Computed values

Ti3AuN (space group Pm-3m), +3% biaxial strain in the (001) plane by MS1 => net magnetic moment 0.21 μB/atom